Calculated properties

Compound  Space group  Functional  Result
Fe2Co4Ga2C  I4/mmm  r²SCAN + SOC  orbital moment per Co atom (M ∥ c) 0.031 μ_B; cobalt orbital moment m_orb for S ∥ a 0.051 μ_B; carbon orbital moment m_orb for S ∥ a 0.000 μ_B
WFe2Ni  I-4m2  r²SCAN + SOC  orbital moment per Ni atom (M ∥ c) 0.030 μ_B; nickel orbital moment m_orb for S ∥ a 0.029 μ_B
VTi₂MgO₆  R3  r²SCAN + SOC  orbital moment per V atom (M ∥ c) -0.028 μ_B; vanadium orbital moment m_orb for S ∥ a -0.026 μ_B
FeRhIr6  P4/mmm  r²SCAN + SOC  orbital moment per Rh atom (M ∥ c) -0.001 μ_B; rhodium orbital moment m_orb for S ∥ a 0.022 μ_B
LaMnIrGe2  I-4m2  r²SCAN + SOC  orbital magnetic moment of iridium with spins along [1 0 −0.02] 0.004 μ_B
InNiCoSc  F-43m  r²SCAN + SOC  orbital moment per Co atom (M ∥ c) 0.056 μ_B; orbital moment per Ni atom (M ∥ c) 0.022 μ_B; cobalt orbital moment m_orb for S ∥ a 0.059 μ_B; nickel orbital moment m_orb for S ∥ a 0.010 μ_B
FeGeMoO6  P42nm  r²SCAN + SOC  orbital moment per Fe atom (M ∥ c) 0.015 μ_B; orbital moment per Mo atom (M ∥ c) -0.034 μ_B; iron orbital moment m_orb for S ∥ a 0.013 μ_B; molybdenum orbital moment m_orb for S ∥ a -0.026 μ_B
SnCoRh₂  I4/mmm  r²SCAN + SOC  orbital moment per Co atom (M ∥ c) 0.103 μ_B; cobalt orbital moment m_orb for S ∥ a 0.098 μ_B